AlInP<sub>2</sub> in Pmc2<sub>1</sub>, No. 26 | rVV10 | unit-cell volume: 189.0 Å³ | number of formula units Z: 2
Cs<sub>2</sub>SSn<sub>2</sub>Te<sub>2</sub> in C2/m, No. 12 | GGA-PBEsol | unit-cell volume: 554.5 Å³ | number of formula units Z: 2 | volume per atom: 39.61 Å³
diamond cubic silicon in Fd-3m, No. 227 | GGA-PBE | unit cell volume: 163.6 Å³ | number of atoms in the cell: 8 | volume per atom: 20.45 Å³
PdTl<sub>12</sub>Y<sub>4</sub> in Im-3m, No. 229 | r²SCAN | cell volume V (34 atoms): 884.7 Å³ | volume per atom: 26.02 Å³
AgAuBi<sub>2</sub>Sr<sub>2</sub> in P-4m2, No. 115 | r2SCAN+rVV10 | volume of the conventional unit cell (6 atoms): 179.1 Å³
In5GaPSb4As in Cm | GGA-PBE | cell volume V (Z = 2): 776.9 Å³
CdS<sub>4</sub>Sc<sub>2</sub> thiospinel | r²SCAN | volume of the conventional unit cell: 1249 Å³ | number of atoms in the cell: 56 | volume per atom: 22.31 Å³
AuPd<sub>8</sub>Si<sub>2</sub> in P1, No. 1 | r²SCAN | volume of the unit cell: 166.1 Å³ | number of formula units Z: 1
Be<sub>3</sub>Hf<sub>2</sub>O<sub>7</sub> in P-42<sub>1</sub>m, No. 113 | r²SCAN | volume of the unit cell: 216.7 Å³ | number of atoms in the cell: 24
Ag<sub>3</sub>Co<sub>3</sub>Cu in Cm, No. 8 | EAM (force field) | cell volume V: 196.3 Å³ | number of formula units Z: 2
carbon disulfide (CS<sub>2</sub>) in P4<sub>2</sub>/mnm, No. 136 | LDA | unit cell volume: 137.9 Å³ | number of atoms in the cell: 6 | volume per atom: 22.99 Å³
AsGaIn<sub>2</sub>Se<sub>3</sub> in P3m1, No. 156 | HSE06+D3 | unit-cell volume (7 atoms): 174.9 Å³
W2TaMo3 in P4mm | HSE | unit cell volume: 95.54 Å³ | number of formula units Z: 1 | volume per atom: 15.92 Å³
AlGa<sub>2</sub>N<sub>2</sub>P in Imm2, No. 44 | r²SCAN | volume of the conventional unit cell: 165.3 Å³ | number of formula units Z: 2 | volume per atom: 13.77 Å³
HoNiSb in F-43m, No. 216 | r²SCAN | unit cell volume (Z = 4): 248.9 Å³
B<sub>2</sub>CoMn<sub>3</sub> in Fmm2, No. 42 | MACE-MPA-0 (machine-learned potential) | unit-cell volume (24 atoms): 207.5 Å³ | volume per atom: 8.646 Å³
BrH<sub>5</sub>SSi in Cm, No. 8 | r2SCAN+rVV10 | cell volume V: 249.4 Å³ | number of atoms in the cell: 16
Ti4O5 in I4/m | r2SCAN+U | unit cell volume: 190.1 Å³ | number of formula units Z: 2
AgO<sub>2</sub>Rb<sub>5</sub>Te in P4/mmm, No. 123 | AM05 | conventional cell volume (9 atoms): 308.8 Å³
LiAgF4 in Ibam | r²SCAN | volume of the conventional unit cell: 287.3 Å³ | number of formula units Z: 4
arsenic telluride (As<sub>2</sub>Te<sub>3</sub>) in C2/m, No. 12 | HSE06+D3(BJ) | volume of the conventional unit cell (Z = 2): 259.6 Å³ | volume per atom: 25.96 Å³
Bi<sub>3</sub>CoLu<sub>3</sub>Pt<sub>2</sub> in Imm2, No. 44 | PET-OMat-S (machine-learned potential) | unit cell volume (18 atoms): 425.2 Å³
LuNb<sub>2</sub>O<sub>8</sub>Sc in I-4m2, No. 119 | GGA-PBEsol | unit cell volume (Z = 2): 320.5 Å³
Mg2CdZnSe2S2 in C2 | PET-MAD-S 1.6 (machine-learned potential) | unit cell volume: 385.6 Å³ | number of atoms in the cell: 16 | volume per atom: 24.10 Å³